Calculated properties

rMS-RPBEl gives GaAg$_7$ (Fmmm) a volume of the conventional unit cell (Z = 4) of 545.4 Å³ and a volume per atom of 17.05 Å³.

OFR2 gives copper nitride (Pm$\bar{3}$m) a volume of the conventional unit cell (Z = 1) of 54.03 Å³ and a volume per atom of 13.51 Å³.

DFT (LDA) predicts that YAu2Si2 (I4/mmm) has a volume of the unit cell (10 atoms) of 176.0 Å³.

DFT-r2SCAN predicts that silver orthovanadate (R3c) has a unit cell volume (hexagonal axes) of 686.9 Å³, a number of formula units Z of 6 and a volume per atom of 14.31 Å³.

DFT-r2SCAN predicts that NbYRa$_2$O$_6$ (Fm$\bar{3}$m) has a cell volume of 623.2 Å³ and a number of formula units Z of 4.

r2SCAN+U predicts that NiSr$_2$AsO$_6$ (Fm$\bar{3}$m) has a cell volume V of 462.8 Å³, a number of atoms in the cell of 40 and a volume per atom of 11.57 Å³.

DFT-PBEsol gives SnCaS$_3$ (R$\bar{3}$c) a unit cell volume (hexagonal axes, 30 atoms) of 678.8 Å³.

DFT-r2SCAN predicts that IrO3 (Im-3) has a unit-cell volume of 784.8 Å³ and a number of atoms in the cell of 48.

rigid-ion Morse (force field) gives GeSi$_3$O$_8$ (R3m) a unit cell volume (hexagonal axes) of 645.8 Å³ and a number of formula units Z of 3.

optPBE-vdW predicts that Au$_4$ScHfMg$_2$Sr$_2$ (C222) has a volume of the unit cell of 496.3 Å³ and a number of atoms in the cell of 20.

DFT-r2SCAN gives BeSr$_2$Li$_2$O$_4$ (P$\bar{1}$) a unit cell volume (Z = 2) of 206.5 Å³ and a volume per atom of 11.47 Å³.

DFT-r2SCAN gives In$_2$AuCa (Cmcm) a unit cell volume (16 atoms) of 378.2 Å³.

rev-vdW-DF2 predicts that epsilon-InSe (P-6m2) has a volume of the unit cell of 239.0 Å³ and a number of formula units Z of 4.

vdW-DF3-opt2 predicts that zirconium silicon sulfide (P4/nmm) has a conventional cell volume (Z = 2) of 101.3 Å³ and a volume per atom of 16.89 Å³.

DFT-r2SCAN gives lanthanum niobate (P2/c) a conventional cell volume (12 atoms) of 165.5 Å³.

r2SCAN+U predicts that CrAs$_2$O$_7$ (P2$_1$/c) has a unit cell volume (Z = 4) of 615.2 Å³.

optPBE-vdW gives Sn$_2$SiC (P3m1) a cell volume V of 161.8 Å³, a number of formula units Z of 2 and a volume per atom of 20.22 Å³.

SOGGA gives TaRuIrCo (Pmmm) a conventional cell volume of 53.94 Å³ and a number of atoms in the cell of 4.

CHGNet 0.3.0 (machine-learned potential) gives CaI2 (Pnma) a unit-cell volume of 551.7 Å³ and a number of atoms in the cell of 12.

DFT-r2SCAN gives Sc$_3$LuO$_6$ (R$\bar{3}$m) a volume of the unit cell (hexagonal axes) of 359.7 Å³ and a number of atoms in the cell of 30.

r2SCAN+rVV10 gives PuNaFr$_2$At$_6$ (Fm$\bar{3}$m) a unit cell volume of 1990 Å³ and a number of atoms in the cell of 40.

PET-OMat-S (machine-learned potential) predicts that Na$_2$GeBrCl$_3$ (Amm2) has a unit-cell volume (14 atoms) of 381.6 Å³ and a volume per atom of 27.25 Å³.

DFT-PBEsol predicts that Cu$_3$PBi (Pmm2) has a unit-cell volume (5 atoms) of 88.09 Å³.

DFT-PBEsol gives B1 aluminum nitride a unit-cell volume of 66.11 Å³, a number of atoms in the cell of 8 and a volume per atom of 8.264 Å³.

rVV10 predicts that Pt$_2$Pr (Fd$\bar{3}$m) has a cell volume of 496.6 Å³ and a number of atoms in the cell of 24.

DFT-HSE06 gives AlAg$_3$La (Cm) a unit cell volume (Z = 2) of 218.1 Å³.

DFT-r2SCAN gives Pt2NiCu9 (P-3m1) a conventional cell volume of 145.0 Å³ and a number of formula units Z of 1.

DFT-r2SCAN gives Nb2FeB2 (P4/mbm) a volume of the unit cell of 114.3 Å³, a number of atoms in the cell of 10 and a volume per atom of 11.43 Å³.

DFT-PBEsol predicts that ZrSi$_5$C$_4$Ge$_2$ (P3m1) has a unit cell volume (Z = 1) of 168.3 Å³.

DFT-r2SCAN predicts that Pd$_3$Sr$_2$Ge$_2$ (C2/m) has a volume of the conventional unit cell of 306.7 Å³ and a number of atoms in the cell of 14.

revTPSS gives cubic lanthanum scandate a unit cell volume of 67.12 Å³ and a number of atoms in the cell of 5.

PET-MAD-S 1.6 (machine-learned potential) gives AgBaSeF (P4/nmm) a cell volume of 180.6 Å³ and a number of atoms in the cell of 8.